Calculations on LiYMo3O8 (space group P3m1) with r2SCAN+rVV10 yield a volume of the unit cell of 148.5 Å³, a number of atoms in the cell of 13 and a volume per atom of 11.42 Å³.